Calculated properties

| crystal | space group | system | method | work function [eV] |
|---|---|---|---|---|
| (100) HfPTa2 surface | Cmcm, No. 63 | outermost layer HfPTa2, subsurface HfPTa2 | r2SCAN meta-GGA | 3.7 |